Computed values

According to r2SCAN meta-GGA, CoPd4Au in Pmmm, orthorhombic has a net magnetization of 0.5 Bohr magnetons per atom. At the r²SCAN+rVV10 level, a configurationally random alloy of Hg0.633Ti0.367Se in P1, triclinic (remark: The cell didn't keep the structure that is given, since its atoms moved up to 3.6 Å from their sites and it was strained by 6%, so its values are those of a distorted form) shows a mean Hg–Se bond distance in the given structure of 3.39 Å and a mean Ti–Se bond distance in the given structure of 2.49 Å. At the DFT (PBEsol) level, Ba2MnP2O8 in C2/m, monoclinic ((001) in-plane biaxial strain of +0.8%) shows a maximum local spin moment of 4.190 μB, an energy difference ΔE with respect to the unstrained lattice of 0.919 meV/atom and an average in-plane normal stress (+ tensile, − compressive) of 1.127 GPa. At the r²SCAN+rVV10 level, LiAuIn2Te4 in I-42m, tetragonal shows a m*_DOS (electrons) of 0.10 m_0, a Nc at room temperature of 8.4e+17 cm^-3, an energy separation to the next conduction band of 1.46 eV, a hole effective mass of 0.52 m_0, a density-of-states mass md* for holes of 1.2 m_0 and an effective density of states in the valence band at room temperature of 3.3e+19 cm^-3. At the r2SCAN meta-GGA level, Ca3Ga2N4 in C2/m, monoclinic shows a N a-axis RMS displacement at 298 K of 0.077 Å, an rms displacement of N along the b axis at 298 K of 0.074 Å and a root mean square atomic displacement (N, ∥ c, 298 K) of 0.076 Å. According to r2SCAN meta-GGA, calcite-type GaBO3 in R-3c has a number of electrons in occupied 2p states per O atom of 4.9 and a band center ε_2p − E_VBM of occupied O states of -2.91 eV. According to r2SCAN meta-GGA, SrMg16Al12 in I-43m, cubic has a modulus of elasticity in shear of 26.5 GPa, a Young modulus of 68.2 GPa, a Poisson ratio of 0.29, a ρ_calc of 2.27 g/cm3, a hydrostatic bulk modulus of 53.0 GPa and a universal anisotropy factor AU of 0.26. According to r²SCAN+rVV10, CsTbCdTe3 in Cmcm, orthorhombic has a main component Vzz of the EFG tensor at Cs of 3.04 ×10²¹ V/m², a ηQ(Cs) of 0.25, an unsigned quadrupole coupling constant (QCC) of Cs of 0.252 MHz, a highest pure quadrupole resonance frequency of cesium of 0.054 MHz, a main component Vzz of the EFG tensor at Cd of -5.06 ×10²¹ V/m² and a ηQ(Cd) of 0.41.